First-principles data

[r2SCAN] wurtz-stannite Ag₂CdSiS₄: Fröhlich coupling constant αh = 1.3, Frohlich parameter (electron) = 0.62
[r2SCAN] ordered Sc₀.₁₂₅Ga₀.₈₇₅N [Cm, monoclinic]: Fröhlich coupling constant αh = 1.3, Frohlich parameter (electron) = 0.46
[r2SCAN] platinum(II) sulfide [P4₂/mmc, tetragonal]: Fröhlich coupling constant αh = 0.16, Frohlich parameter (electron) = 0.18
[r2SCAN] Mg₂GaO₂(BO₃) [Pbam, orthorhombic]: Fröhlich coupling constant αh = 6.5, Frohlich parameter (electron) = 1.7